r2SCAN gives Ag4CuIr3(SO4)8 [P-1] (remark: the magnetic order is undecided) a net moment of 0.0 μB per atom.
PBEsol gives Co4Ni [Immm] (+2.4% (100) biaxial strain, out-of-plane dimension fixed) a net moment of 1.5 μB per atom.
r2SCAN+U gives SrVSi2O6 [C2/c] a net moment of 0.0 μB per atom.
LDA (VWN) gives CoCu2In2 [P3m1] (at p = 16 GPa) a net moment of 0.0 μB per atom.